Calculations on In1 S1 Sc1 Se1 in R3m, rhombohedral with r2SCAN yield a cell volume (hexagonal axes) of 293.6 Å³, a number of formula units Z of 3 and a volume per atom of 24.46 Å³. With PBEsol, we obtain for cupric selenide (CuSe) in Fm-3m, cubic a cell volume of 128.9 Å³ and a number of formula units Z of 4. With LDA, we obtain for S3 Sb4 Te3 in Immm, orthorhombic a unit-cell volume (20 atoms) of 512.3 Å³ and a volume per atom of 25.61 Å³. With r²SCAN+rVV10, we obtain for Ba2 Ir1 N1 Pd1 in P4/mmm, tetragonal a cell volume of 121.9 Å³, a number of formula units Z of 1 and a volume per atom of 24.37 Å³. With r2SCAN, we obtain for SrTcRhSi2 in P4/nmm a cell volume of 183.3 Å³, a number of formula units Z of 2 and a volume per atom of 18.33 Å³. Calculations on Au5 Si3 in C2/m, monoclinic with r2SCAN yield a volume of the unit cell of 590.4 Å³, a number of atoms in the cell of 32 and a volume per atom of 18.45 Å³. With PBE, we obtain for Cu2Zn in C2/m a volume of the unit cell (12 atoms) of 153.1 Å³. Calculations on Ga2 Se1 Te2 in R3m, rhombohedral with rev-vdW-DF2 yield a conventional cell volume (hexagonal axes) of 767.3 Å³ and a number of formula units Z of 6. Calculations on Ge1 Mg1 O2 in P4mm, tetragonal with rev-vdW-DF2 (remark: doubtful) yield a unit-cell volume (Z = 1) of 62.85 Å³. Calculations on O8 Si3 Sn1 in Immm, orthorhombic with r2SCAN yield a cell volume V (24 atoms) of 212.5 Å³ and a volume per atom of 8.855 Å³. With HSE06, we obtain for TaMoRuRh5 in Amm2 a unit-cell volume of 223.6 Å³ and a number of formula units Z of 2. Calculations on C15 HfZn2 in Fd-3m with r2SCAN yield a cell volume (Z = 8) of 386.1 Å³. Calculations on Ga1 Ti1 Zn1 in P-6m2, hexagonal with PBEsol yield a unit cell volume (3 atoms) of 44.40 Å³. Calculations on In1 Pd2 Rh1 Sn2 Y3 in Amm2, orthorhombic with PBEsol yield a cell volume of 374.8 Å³ and a number of formula units Z of 2. With r²SCAN+rVV10, we obtain for Mo2 S1 Se1 Te2 in P3m1, trigonal a cell volume of 267.1 Å³, a number of formula units Z of 2 and a volume per atom of 22.26 Å³. Calculations on Si2CGe in C2/m with MS1 (remark: doubtful: a label or description may not fit the structure that was computed) yield a cell volume (8 atoms) of 130.7 Å³.